r2SCAN meta-GGA run on scrutinyite-type tin(IV) oxide finished: nearest neighbours (Sn–O) = 2.04 Å
r2SCAN meta-GGA run on monoclinic Ba2Zr3O8 (space group C2/m, monoclinic) finished: nearest neighbours (Zr–O) = 2.06 Å, nearest neighbours (Ba–O) = 2.59 Å
r2SCAN+U run on monoclinic RbPb2PuBr8 (space group P2/m, monoclinic) finished: nearest neighbours (Pu–Br) = 2.87 Å, nearest neighbours (Pb–Br) = 2.96 Å, nearest neighbours (Rb–Br) = 3.33 Å
r2SCAN+U+rVV10 run on K3Na3CrBr8 (space group C2/m) finished: nearest neighbours (Cr–Br) = 2.60 Å, nearest neighbours (Na–Br) = 2.94 Å, nearest neighbours (K–Br) = 3.20 Å
r2SCAN meta-GGA run on monoclinic Mn3CoP4 (space group Pm, monoclinic) finished: nearest neighbours (Mn–P) = 2.21 Å, nearest neighbours (Co–P) = 2.24 Å
r2SCAN+U run on monoclinic TlV2WO8 (space group C2/m, monoclinic) finished: nearest neighbours (V–O) = 1.61 Å, nearest neighbours (W–O) = 1.93 Å, nearest neighbours (Tl–O) = 2.95 Å
r2SCAN+rVV10 run on BaNiScSe3 (space group P-1) finished: nearest neighbours (Ni–Ni) = 2.35 Å, nearest neighbours (Ni–Se) = 2.41 Å, nearest neighbours (Sc–Se) = 2.66 Å, nearest neighbours (Ba–Se) = 3.23 Å
r2SCAN meta-GGA run on tetragonal Ni2Pd (space group I4/mmm, tetragonal) finished: nearest neighbours (Ni–Ni) = 2.41 Å, nearest neighbours (Ni–Pd) = 2.62 Å
r2SCAN+rVV10 run on monoclinic K2Sm2USe6 (space group C2/m, monoclinic) finished: nearest neighbours (U–Se) = 2.84 Å, nearest neighbours (Sm–Se) = 2.92 Å, nearest neighbours (K–Se) = 3.30 Å
r2SCAN meta-GGA run on CuNiTe3 (space group Cmc21) finished: nearest neighbours (Ni–Te) = 2.62 Å, nearest neighbours (Cu–Te) = 2.66 Å
r2SCAN+rVV10 run on orthorhombic CsRb2AgS2 (space group Pnnm, orthorhombic) finished: nearest neighbours (Ag–S) = 2.34 Å, nearest neighbours (Rb–S) = 3.18 Å, nearest neighbours (Cs–S) = 3.73 Å
r2SCAN meta-GGA run on orthorhombic Y6Co2In (space group Immm, orthorhombic) finished: nearest neighbours (Co–Co) = 2.16 Å, nearest neighbours (Y–Co) = 2.83 Å, nearest neighbours (Y–In) = 3.08 Å
r2SCAN+rVV10 run on Sr3Ag4Sb4 (space group Immm) finished: nearest neighbours (Ag–Sb) = 2.81 Å, nearest neighbours (Sr–Sb) = 3.33 Å, nearest neighbours (Sr–Ag) = 3.40 Å
r2SCAN meta-GGA run on orthorhombic Ir4CuB3 (space group Pmmm, orthorhombic) finished: nearest neighbours (Ir–B) = 2.11 Å, nearest neighbours (Ir–Cu) = 2.71 Å
r2SCAN+rVV10 run on hexagonal FrNbTe3 (space group P6_3mc, hexagonal) finished: nearest neighbours (Nb–Te) = 2.71 Å, nearest neighbours (Fr–Te) = 3.96 Å
r2SCAN+rVV10 run on monoclinic Ca6SbAs2I3 (space group C2/m, monoclinic) finished: nearest neighbours (Ca–As) = 2.91 Å, nearest neighbours (Ca–Sb) = 3.05 Å, nearest neighbours (Ca–I) = 3.32 Å